{"compound": "Co4Si7Ta4", "space_group": "I4/mmm, No. 139", "method": "r²SCAN", "principal EFG component Vzz at the Co site [×10²¹ V/m²]": -1.10, "EFG asymmetry (Co)": 0.60, "magnitude of the Co quadrupole coupling constant [MHz]": 11.1, "highest pure quadrupole resonance frequency of cobalt [MHz]": 2.30}
{"compound": "Ba2MnPt3Sb4", "space_group": "P-4m2, No. 115", "method": "r²SCAN+rVV10", "plasma energy [eV]": 3.35, "root-mean-square Fermi velocity [×10⁵ m/s]": 5.20, "ρ0 × λ [×10⁻¹⁶ Ω m²]": 26.8, "ħω_p,min [eV]": 2.09, "largest intraband plasma frequency [eV]": 3.82, "ρλ product along the best axis [×10⁻¹⁶ Ω m²]": 20.6}
{"compound": "manganite (manganese(III) oxide hydroxide)", "method": "HSE06", "highest Mn on-site moment magnitude within atom-centered spheres [Bohr magnetons]": 3.32}
{"compound": "ScPd3(100) (Pm-3m) deposited on TmNiSb(100) (F-43m)", "method": "r²SCAN+rVV10", "shortest distance across the interface [angstrom]": 2.46, "interface dipole potential step ΔV [eV]": 1.01}
{"compound": "Mg2O3V", "space_group": "Immm, No. 71", "method": "r²SCAN+U", "calculated lowest direct bandgap [eV]": 2.61}
{"compound": "Ga3InZn3", "space_group": "P63/mmc, No. 194", "method": "r²SCAN", "magnitude of the In quadrupole coupling constant [MHz]": 87.0, "highest pure quadrupole resonance frequency of indium [MHz]": 14.5, "principal EFG component Vzz at the Ga site [×10²¹ V/m²]": -4.68, "EFG asymmetry (Ga)": 0.72, "magnitude of the Ga quadrupole coupling constant [MHz]": 19.4, "highest pure quadrupole resonance frequency of gallium [MHz]": 10.5}
{"compound": "Au3InNi2", "space_group": "P-6m2, No. 187", "method": "r²SCAN", "cell volume per atom [Å3/atom]": 15.9}
{"compound": "AlB2Mn5Sc2", "space_group": "P4/mbm, No. 127", "method": "r²SCAN", "2p orbital population per B atom (occupied states)": 2.8, "centre of gravity of the occupied B 2p states with respect to the Fermi energy [eV]": -3.58}
{"compound": "SSbSeTl", "space_group": "P-1, No. 2", "method": "r²SCAN+rVV10", "principal EFG component Vzz at the Tl site [×10²¹ V/m²]": 6.35, "EFG asymmetry (Tl)": 0.49, "principal EFG component Vzz at the Sb site [×10²¹ V/m²]": -23.3, "EFG asymmetry (Sb)": 0.53, "magnitude of the Sb quadrupole coupling constant [MHz]": 305, "highest pure quadrupole resonance frequency of antimony [MHz]": 87.3}
{"compound": "defect zinc-blende P4Si3", "system": "nitrogen incorporated on the phosphorus sublattice (N(P)), in the growth regime where the defect forms most readily", "method": "r²SCAN with HSE06 band edges", "defect formation energy ΔHD,q (q = +1, EF = EV) [eV]": 1.85, "defect formation energy ΔHD,q (q = 0, EF = EV) [eV]": 1.68}
{"compound": "AlCoFeO4", "space_group": "P4122, No. 91", "method": "r²SCAN+U", "Co RMS displacement per axis at 298 K [angstrom]": 0.066, "Fe RMS displacement per axis at 298 K [angstrom]": 0.065, "Al RMS displacement per axis at 298 K [angstrom]": 0.061, "O RMS displacement per axis at 298 K [angstrom]": 0.067}
{"compound": "Cu2GaAlSe2S2", "space_group": "C2", "system": "electrons", "method": "HSE06+SOC", "Seebeck coefficient at 600 K and a carrier concentration of 1e+18 cm⁻³ [μV/K]": -375, "Seebeck coefficient at 600 K and a carrier concentration of 1e+19 cm⁻³ [μV/K]": -189, "Seebeck coefficient at 600 K and a carrier concentration of 1e+20 cm⁻³ [μV/K]": -64}
{"compound": "Hf2MnTi3", "space_group": "R-3m, No. 166", "method": "HSE06", "formation energy [eV per atom]": 0.30}
{"compound": "B4Ga3LaO12", "space_group": "R32, No. 155", "method": "r²SCAN", "refractive index n⊥ for polarisation normal to c": 1.871, "index of refraction for c-polarized light": 1.784}
{"compound": "barium calcium tantalate", "space_group": "P-3m1, No. 164", "method": "r²SCAN", "largest ωLO among the polar modes [cm^-1]": 836}
{"compound": "NbO5Ta", "space_group": "Pnma, No. 62", "method": "r²SCAN", "remark": "has imaginary modes", "minimum phonon frequency (negative if imaginary) [cm^-1]": -23, "ω_max [cm^-1]": 1028, "maximum longitudinal phonon frequency at the Gamma point [cm^-1]": 1023}
{"compound": "Ca6PtSb2", "space_group": "P-62m, No. 189", "method": "r²SCAN+rVV10", "net spin moment [Bohr magnetons per atom]": 0.08}
{"compound": "MnP4Rb6", "space_group": "P63mc, No. 186", "method": "r²SCAN+rVV10", "net spin moment [Bohr magnetons per atom]": 0.09}
{"compound": "B2MgRh5Sc2", "space_group": "P4/mbm, No. 127", "method": "r²SCAN", "formation energy [eV per atom]": -0.87}
{"compound": "Ga3PtSc2", "space_group": "P3m1, No. 156", "method": "r²SCAN", "cell volume per atom [Å3/atom]": 17.9}
{"compound": "Ag2Ga2Sc", "space_group": "I4/mmm, No. 139", "method": "HSE06", "lowest zone-center optical phonon frequency (negative if imaginary) [cm^-1]": 78.56}
{"compound": "I41/amd YSi2(001) on P42/nmc ZrO2(001)", "method": "r²SCAN+rVV10 with HSE06 band edges", "remark": "this method failed a lab check: a barrier's change between two metals on one substrate", "Schottky barrier Φn [eV]": 1.02, "Schottky barrier Φp [eV]": 4.67}
{"compound": "Ti6NbAlC4", "space_group": "P-6m2", "method": "LDA", "near-Fermi-level density of states (DOS, window half-width ≈ 0.4 eV) [states/eV per atom]": 0.486}
{"compound": "barium zinc fluoride", "space_group": "Cmc21, No. 36", "method": "r²SCAN+rVV10", "formation energy [eV per atom]": -3.45}
{"compound": "C3Ti2W", "space_group": "C2/m, No. 12", "method": "r²SCAN", "interband ε2 at 3 eV": 15, "interband ε2 at 5 eV": 11}
{"compound": "La2ScAs2", "space_group": "P4/mbm", "method": "r²SCAN+rVV10", "site-resolved magnetic moment (La) [Bohr magnetons]": 0.05, "site-resolved magnetic moment (Sc) [Bohr magnetons]": 0.22}
{"compound": "S8ScTa4", "space_group": "P63/mmc, No. 194", "method": "r²SCAN", "NN Ta–S separation [angstrom]": 2.45, "NN Sc–S separation [angstrom]": 2.57}
{"compound": "RhCd2Pb", "space_group": "Fm-3m", "method": "Meep, on r²SCAN", "wire-grid polarisation extinction ratio for 193 nm light [dB]": 7.3, "TM transmittance of the wire-grid polarizer at 193 nm [%]": 27}
{"compound": "Lu2CdS4", "space_group": "Fd-3m", "system": "(111) surface, ending in half a plane of Lu over Cd", "method": "r²SCAN", "Δz of surface Lu (positive away from the slab center) [angstrom]": -0.38}
{"compound": "AgGaS3Zn", "space_group": "Cm, No. 8", "system": "strontium incorporated on the silver sublattice (Sr(Ag))", "method": "r²SCAN with HSE06 band edges", "(1+/0) CTL above the VBM [eV]": 1.90, "(1+/0) CTL below the CBM [eV]": 0.03}
{"compound": "AgBaIn", "space_group": "C2/m, No. 12", "method": "r²SCAN", "elastic constant C11 [GPa]": 43.3, "elastic constant C12 [GPa]": 12.7, "elastic constant C13 [GPa]": 17.2, "elastic constant C22 [GPa]": 70.0, "elastic constant C23 [GPa]": 23.1, "elastic constant C33 [GPa]": 48.4}
{"compound": "amorphous La56Al44 oxide", "method": "r²SCAN+rVV10", "remark": "a learned potential made the glass", "Cahill-Watson-Pohl minimum thermal conductivity at room temperature [W/mK]": 0.84, "high-temperature minimum thermal conductivity (Cahill model) [W/mK]": 0.93, "longitudinal sound speed cL [km/s]": 4.98, "transverse sound velocity [km/s]": 2.52}